Within r2SCAN shifted to the HSE06 gap+SOC, CsTl2Br2Cl [I4/mmm] is found to have an ordinary index n_o at 589 nm (E ⊥ c) of 2.13 and a refractive index n_c at 589 nm of 2.05.
Within TASK, a 2D sheet of Sb2S2Te (2L, parallel, top-layer S over bottom-layer Sb) is found to have a calculated energy band gap of 1.55 eV.
Within r²SCAN, Y2Ni5Zn5 [Pmmm] is found to have an average QTAIM atomic volume of Y of 15.3 Å3, an average QTAIM atomic volume of Ni of 14.5 Å3 and an average QTAIM atomic volume of Zn of 14.7 Å3.
Within r²SCAN, intermetallic CoRhPd2 [P-6m2] is found to have a formation energy per atom of 0.09 eV atom⁻¹.
C6H15BrN3NaO3 [P31c] was studied in r2SCAN+rVV10, where its sodium phonon band centre equals 188 1/cm, its carbon phonon band centre equals 913 1/cm, its oxygen phonon band centre equals 474 1/cm, its nitrogen phonon band centre equals 616 1/cm, its hydrogen phonon band centre equals 1734 1/cm and its bromine phonon band centre equals 85 1/cm.
Within DFT-LDA, BaTiSi3O9 [P-6c2] is found to have a shear modulus (isotropic average) of 60.0 GPa, a Young's modulus (isotropic average) of 155 GPa, a ν_iso of 0.294, an elastic tensor component C11 of 197 GPa, an elastic tensor component C12 of 74.7 GPa and an elastic tensor component C13 of 90.9 GPa.
Within r2SCAN+rVV10, potassium sodium bromide (KNa3Br4) [Cmmm] is found to have an average QTAIM atomic volume of K of 20.0 Å3, an average QTAIM atomic volume of Na of 9.9 Å3 and an average QTAIM atomic volume of Br of 43.6 Å3.
Within r²SCAN, KNd(SO4)2·H2O [P21/c] is found to have a density of states effective mass for electrons of 0.73 m0, a conduction band effective density of states N_c at 300 K of 1.6e+19 cm^-3, an energy difference between the first and second conduction bands of 0.23 eV, a m_h of 18 m0, a m_dh* of 12 m0 and a hole effective density of states (Nv) at 300 K of 1e+21 cm^-3.
zirconium titanium boride (ZrTiB4) [P6/mmm] was studied in r²SCAN, where its shear modulus equals 251 GPa, its Young's modulus of elasticity equals 564 GPa, its Poisson's ratio equals 0.12, its calculated density equals 5.37 g/cm3, its bulk modulus under hydrostatic loading equals 249 GPa and its universal elastic anisotropy index equals 0.15.
Cu3Sb(PO4)4 [Pm] was studied in r²SCAN, where its m_e* equals 3.50 m0.
Within r2SCAN+rVV10, lanthanum tin sulfide (La6SnS4) [Cmcm] is found to have a NN La–S separation of 2.86 angstrom and a NN La–Sn separation of 3.21 angstrom.
Heusler ScPd2In [Fm-3m] was studied in r2SCAN+rVV10, where its calculated density equals 9.00 g/cm3, its energy above the lowest-energy combination of other phases equals -50 meV atom⁻¹, its atomization energy per atom equals 4.83 eV atom⁻¹ and its Fermi-level density of states equals 0.47 per eV per atom.
scandium zirconium ruthenium silicide (Sc2ZrRu5Si2) [P4/mbm] was studied in r²SCAN, where its number of 3p electrons per silicon atom in filled states equals 2.6 and its silicon 3p band centre (filled states only, Fermi level at zero) equals -4.20 eV.
SrCuZn2 [R-3m] was studied in r²SCAN, where its reflectance at 450 nm equals 59 %, its reflectance at 550 nm equals 65 %, its reflectance at 633 nm equals 64 % and its reflectance at 650 nm equals 66 %.
Within r2SCAN+rVV10, the (100) surface of C7H5LaO7S [P-1] (ending in H (out of 4 H) over H, O, O, O, C, 3 H (out of 4 H) and LaO) is found to have an E_surf of 0.46 J/m^2.
Within r²SCAN, Li8N2Po [I41md] is found to have a hull distance of 0.0 meV atom⁻¹, an atomization energy per atom of 2.84 eV atom⁻¹, a calculated density of 3.60 g/cm3 and a formation energy with SOC of -0.601 eV atom⁻¹.